Calculated properties

We ran r2SCAN on Zr₃Ru₅SiSb₂ (P3m1, trigonal) and found that its volume of the conventional unit cell (11 atoms) is 187.4 Å³ and its volume per atom is 17.04 Å³.
When ZnGa₂SnO₆ (R3, rhombohedral) is calculated with r2SCAN, the volume of the conventional unit cell (hexagonal axes) is 315.2 Å³ and the number of atoms in the cell is 30.
We ran r2SCAN on Ba₇O₂(O₂)₅ (I4mm, tetragonal) and found that its volume of the conventional unit cell (38 atoms) is 686.3 Å³.
We ran PBEsol on CoRh3Pt2Al8 (Cm) and found that its volume of the conventional unit cell (Z = 2) is 402.8 Å³.
When Ir₂HfGa (I4/mmm, tetragonal) is calculated with PBEsol, the volume of the conventional unit cell is 123.0 Å³ and the number of formula units Z is 2.
We ran PBEsol on Li₂BaCaH₆ (P4/mmm, tetragonal) and found that its volume of the conventional unit cell is 107.0 Å³, its number of formula units Z is 1 and its volume per atom is 10.70 Å³.
When lithium zinc germanate (Li₂ZnGeO₄) (C2/m, monoclinic) is calculated with MACE-MPA-0 (machine-learned potential), the volume of the conventional unit cell (Z = 2) is 149.5 Å³.
When NaAlNBr (R3m, rhombohedral) is calculated with PBE+D3(BJ), the volume of the conventional unit cell (hexagonal axes, Z = 3) is 272.6 Å³.
We ran r2SCAN on FeRuO4 (Pnc2) and found that its volume of the conventional unit cell (Z = 2) is 122.5 Å³ and its volume per atom is 10.21 Å³.
When CdCuMg₂O₄ (Pmm2, orthorhombic) is calculated with r2SCAN+rVV10, the volume of the conventional unit cell (8 atoms) is 95.02 Å³.
When Dy₂FeSi₂ (C2/m, monoclinic) is calculated with r2SCAN, the volume of the conventional unit cell (20 atoms) is 385.2 Å³ and the volume per atom is 19.26 Å³.
When CsCl-type LuZn is calculated with PET-OMAD-S (machine-learned potential), the volume of the conventional unit cell is 40.20 Å³, the number of atoms in the cell is 2 and the volume per atom is 20.10 Å³.